Within PET-OMAD-S (machine-learned potential), triclinic PdAu2In4 (P-1, no. 2) is found to have a unit cell volume (Z = 1) of 148.1 Å³ and a volume per atom of 21.16 Å³.